r2SCAN gives Sr₂Au₃Zn (Fmmm, orthorhombic) a volume-normalised absorption cross-section of a small spherical particle in water over 400–700 nm of 26 μm²/μm³ and a volume-normalised absorption cross-section of a small spherical particle in water over 700–1350 nm of 13 μm²/μm³.
PET-OMAD-S (machine-learned potential) gives PbZnSeTe (Cc) (remark: without LO-TO splitting) a highest optical phonon frequency at Γ of 207 cm-1.
r2SCAN predicts that HfFeCoSi2 (I-4m2) has a Hf 5d orbital occupancy per atom of 3.1, a centre of gravity of the occupied Hf 5d states with respect to the Fermi energy of -3.05 eV, a Fe 3d orbital occupancy per atom of 7.1, a centre of gravity of the occupied Fe 3d states with respect to the Fermi energy of -1.82 eV, a Co 3d orbital occupancy per atom of 8.0 and a centre of gravity of the occupied Co 3d states with respect to the Fermi energy of -2.18 eV.
PBEsol predicts that Ir₄Pt₅ (I4/mmm, tetragonal) has a formation energy of 0.07 eV per atom.